Computed values

When BaCuFeF7 [C2, monoclinic] is calculated with r2SCAN+U, the elastic constant (C44) is 23.9 GPa, the elastic constant (C55) is 31.6 GPa, the elastic constant (C66) is 23.9 GPa, the elastic constant (C15) is 2.9 GPa, the elastic constant (C25) is -1.4 GPa and the elastic constant (C35) is 6.0 GPa.
When Cs2Pd(SeO3)2 [C2/m] is calculated with r2SCAN, the field gradient Vzz (Cs) is -2.03 ×10²¹ V/m², the field gradient's asymmetry (Cs) is 0.67, the quadrupole coupling size (Cs) is 0.169 MHz, the highest NQR line (Cs) is 0.034 MHz, the field gradient Vzz (Se) is -33.8 ×10²¹ V/m² and the field gradient's asymmetry (Se) is 0.08.
Experiment gives Ag2S (P21/c) a refractive index of 3.55 (at 589 nm). We ran r2SCAN shifted to the HSE06 gap on Ag2S [Cmcm, orthorhombic] and found that its refractive index at long wavelengths is 2.77, its electronic permittivity is 7.65, its refractive index at 589 nm is 3.11, its birefringence at long wavelengths is 0.221, its birefringence at 589 nm is 0.400 and its onset of direct absorption at 1 per μm is 2.27 eV.
When hexagonal FeGe (at 300 K) is calculated with r2SCAN, the cubic forces at classical thermal displacements percent of harmonic is 16, the four phonon percent of heat carrying phonons scattering is 8 and the tunnelling percent of conductivity is 3.